DFT results

Within r2SCAN, VK2Cl3F (Immm, orthorhombic) ((110)-layered antiferromagnetic order) (remark: doubtful) is found to have an energy relative to the ferromagnetically initialized configuration of -37.10 meV per V atom.